compound, space group, functional, result
monoclinic ZrTi₃O₈, Pm, r²SCAN, cell volume V 145.2 Å³; number of formula units Z 1
trigonal KBaCrCl₆, P3̄1c, r2SCAN+U+rVV10, cell volume V 524.5 Å³; number of formula units Z 2; volume per atom 29.14 Å³
BaTa2O6, C2/m, vdW-DF2, cell volume V (Z = 2) 300.7 Å³; volume per atom 16.70 Å³
tetragonal LuAlH₄F₂, I4/mmm, SevenNet-0 (machine-learned potential), cell volume V 226.0 Å³; number of atoms in the cell 16; volume per atom 14.13 Å³